## RhBa₄Sb (No. 15)
DFT (r2SCAN) results
electrons per atom (filled shells, Sb 5p): 4.9
band centre from the Fermi level (filled shells, Sb 5p): -2.20 eV

## InNaRb₂Cl₆ (No. 14)
r2SCAN+rVV10 results
electrons per atom (filled shells, Rb 4p): 6.0
band centre from the valence band top (filled shells, Rb 4p): -8.26 eV
electrons per atom (filled shells, In 5s): 0.8
band centre from the valence band top (filled shells, In 5s): -5.88 eV
electrons per atom (filled shells, In 5p): 1.4
electrons per atom (filled shells, Cl 3p): 5.6

## SnAu₆Pd₁₂ (No. 148)
DFT (r2SCAN) results
electrons per atom (filled shells, Sn 5p): 2.4
band centre from the Fermi level (filled shells, Sn 5p): -4.13 eV

## Cu2NiTi3S8 (R-3m)
DFT (r2SCAN) results
electrons per atom (filled shells, S 3p): 4.7
band centre from the Fermi level (filled shells, S 3p): -3.65 eV